Computed values

orthorhombic Mg<sub>2</sub>PN<sub>3</sub> (Cmc2<sub>1</sub>, No. 36), Pd<sub>Mg</sub> defect, 1 in every 12 substituted
functional: PBEsol+DMFT
highest long-lived on-site d-electron moment in the paramagnetic (PM) phase: 0.017 Bohr magnetons
largest unscreened (instantaneous) d-shell local moment: 0.830 Bohr magnetons

monoclinic Mg<sub>2</sub>Zn<sub>8</sub>Se<sub>2</sub>Te<sub>5</sub>S<sub>3</sub> (Pm, No. 6)
functional: DFT (LDA)
effective mass of electrons: 0.11 m0

trigonal LaScPd<sub>2</sub>Sn<sub>2</sub> (P-3m1, No. 164)
functional: DFT-r2SCAN
zz component of the Sn electric-field-gradient tensor in its principal axis system: 11.2 ×10²¹ V/m²
Sn quadrupolar asymmetry parameter η<sub>Q</sub>: 0.00

tetragonal SrZnIn<sub>3</sub> (I4mm, No. 107)
functional: DFT-r2SCAN
DOS at E<sub>F</sub>: 0.24 per eV per atom

Na3LiHf2O6 (C2/m)
functional: DFT-r2SCAN
electron mass parallel to the b-axis: 0.90 m0
m<sub>e</sub>* (12° from a*): 1.1 m0
electron effective mass along a direction 12° from [001]: 1.8 m0

tetragonal SrPd<sub>2</sub>Zn<sub>4</sub> (P4<sub>2</sub>/mnm, No. 136)
functional: DFT-r2SCAN
bulk modulus K: 89 GPa

hexagonal Zr<sub>3</sub>Au<sub>3</sub>Cu<sub>2</sub> (P-62m, No. 189), Nb<sub>Zr</sub> defect, 1 in every 9 substituted
functional: rev-vdW-DF2
remark: doubtful: it includes the strain energy of another functional's geometry
ΔE<sub>sub</sub>: 1.1 eV

trigonal YF<sub>3</sub> (P-3c1, No. 165), n-type carriers
functional: r2SCAN + spin-orbit coupling
remark: The electrons are so heavy that they may hop rather than move in bands, which the calculation assumes
Seebeck coefficient at 600 K and a carrier concentration of 1e+18 cm⁻³: -833 μV/K
Seebeck coefficient at 600 K and a carrier concentration of 1e+19 cm⁻³: -635 μV/K
Seebeck coefficient at 600 K and a carrier concentration of 1e+20 cm⁻³: -436 μV/K
Seebeck coefficient at 600 K and a carrier concentration of 1e+21 cm⁻³: -235 μV/K

tetragonal ZnIn<sub>2</sub>SnP<sub>4</sub> (I-42m, No. 121)
functional: r2SCAN + spin-orbit coupling
undoped electrical conductivity over relaxation time at 600 K: 0.00014 ×10¹⁸ per Ω m s
undoped electrical conductivity over relaxation time at 900 K: 0.0081 ×10¹⁸ per Ω m s

tetragonal ScAu<sub>8</sub>Zn<sub>4</sub> (I4/mmm, No. 139)
functional: DFT-r2SCAN
mean atoms-in-molecules (AIM) charge on Sc: 1.76 e
mean atoms-in-molecules (AIM) charge on Au: -0.51 e
mean atoms-in-molecules (AIM) charge on Zn: 0.58 e

monoclinic Sr<sub>2</sub>Au<sub>2</sub>Al (C2/m, No. 12)
functional: DFT-r2SCAN
G: 13.6 GPa
Young modulus: 36.7 GPa
transverse contraction ratio: 0.35
calculated density: 7.42 g cm⁻³
hydrostatic bulk modulus: 39.6 GPa
universal anisotropy factor A<sub>U</sub>: 1.7

HgZnSiO4 (I-4)
functional: DFT-HSE06
calculated bandgap: 2.8 eV

LuBi3O6 (R-3), electrons
functional: r2SCAN + spin-orbit coupling
Seebeck coefficient at 600 K and a carrier concentration of 1e+18 cm⁻³: -702 μV/K
Seebeck coefficient at 600 K and a carrier concentration of 1e+19 cm⁻³: -504 μV/K
Seebeck coefficient at 600 K and a carrier concentration of 1e+20 cm⁻³: -307 μV/K
Seebeck coefficient at 600 K and a carrier concentration of 1e+21 cm⁻³: -117 μV/K

tetragonal Sr<sub>2</sub>CaPd<sub>4</sub>Ga<sub>3</sub> (P-4m2, No. 115)
functional: DFT-r2SCAN
average Bader volume per Sr atom: 19.4 Å³
average Bader volume per Ca atom: 13.7 Å³
average Bader volume per Pd atom: 25.9 Å³
average Bader volume per Ga atom: 19.6 Å³

Mg2In5 (P4/mbm)
functional: DFT-r2SCAN
remark: metallic, and in good metals electrons carry most of the heat
K/μ: 2.89
longitudinal sound velocity: 3.28 km/s
transverse wave speed c<sub>T</sub>: 1.60 km/s
Debye velocity: 1.79 km/s
θ<sub>Debye</sub>: 184 K
κ<sub>min</sub>: 0.43 W/m·K

Cd2ZnBr6 (P-31m)
functional: DFT-r2SCAN
V/N: 29 Å³ per atom